Simulation summary

At the HSE06 level, Sr5Co2F16 [Ccce] shows a max. abs. magnetic moment per Co atom (within atomic spheres) of 3.21 Bohr magnetons and a max. abs. magnetic moment per F atom (within atomic spheres) of 0.11 Bohr magnetons.
According to HSE06, HfAgF$_6$ [Fm-3m] has a max. abs. magnetic moment per Ag atom (within atomic spheres) of 0.69 Bohr magnetons.
At the HSE06 level, MgFe$_3$P$_3$O$_{12}$ [P1] shows a max. abs. magnetic moment per Fe atom (within atomic spheres) of 3.85 Bohr magnetons and a max. abs. magnetic moment per O atom (within atomic spheres) of 0.14 Bohr magnetons.
At the HSE06 level, U$_3$NaK$_4$O$_{12}$ [Im-3m] shows a max. abs. magnetic moment per O atom (within atomic spheres) of 0.10 Bohr magnetons.
According to HSE06, MnAgLiI$_4$ [I-4] has a max. abs. magnetic moment per Mn atom (within atomic spheres) of 4.54 Bohr magnetons.
At the HSE06 level, Cr$_4$OF$_{11}$ [P1] shows a max. abs. magnetic moment per Cr atom (within atomic spheres) of 2.44 Bohr magnetons and a max. abs. magnetic moment per O atom (within atomic spheres) of 0.48 Bohr magnetons.
At the HSE06 level, CuZn2F8 [P-1] shows a max. abs. magnetic moment per Cu atom (within atomic spheres) of 0.59 Bohr magnetons and a max. abs. magnetic moment per F atom (within atomic spheres) of 0.17 Bohr magnetons.
According to HSE06, Mn$_2$AcBa$_3$O$_8$ [Amm2] has a max. abs. magnetic moment per Mn atom (within atomic spheres) of 3.15 Bohr magnetons.
At the HSE06 level, LiGe$_2$MoO$_6$ [C2/c] shows a max. abs. magnetic moment per Mo atom (within atomic spheres) of 1.66 Bohr magnetons.
In experiments on CrF3 (R-3c), the ordered moment is 3 μB (for Cr, 4.2 K). According to HSE06, CrF$_3$ (chromium(III) fluoride) [C2/m] has a max. abs. magnetic moment per Cr atom (within atomic spheres) of 2.44 Bohr magnetons.
At the HSE06 level, PbMn3Br8 [R-3m] shows a max. abs. magnetic moment per Mn atom (within atomic spheres) of 4.59 Bohr magnetons.
At the HSE06 level, UCs$_2$Cl$_5$F [Cm] shows a max. abs. magnetic moment per U atom (within atomic spheres) of 1.60 Bohr magnetons.
At the HSE06 level, Sr2La2Mn4O11 [I4/mmm] shows a max. abs. magnetic moment per Mn atom (within atomic spheres) of 3.22 Bohr magnetons.
According to HSE06, Pd$_3$CoCs$_2$F$_{12}$ [P-1] has a max. abs. magnetic moment per Co atom (within atomic spheres) of 2.62 Bohr magnetons, a max. abs. magnetic moment per Pd atom (within atomic spheres) of 1.43 Bohr magnetons and a max. abs. magnetic moment per F atom (within atomic spheres) of 0.10 Bohr magnetons.
At the HSE06 level, CuSnP$_2$O$_8$ [P2$_1$/m] shows a max. abs. magnetic moment per Cu atom (within atomic spheres) of 0.78 Bohr magnetons.